DFT results

tetragonal F6Na2Rh (space group P4_2/mnm) / r2SCAN / shortest Rh–F bond length: 1.90 Å / shortest Na–F bond length: 2.23 Å
orthorhombic AgCeTe3Yb (space group Cmcm) / r2SCAN+rVV10 / shortest Ag–Te bond length: 2.77 Å / shortest Ce–Te bond length: 3.19 Å / shortest Yb–Te bond length: 3.20 Å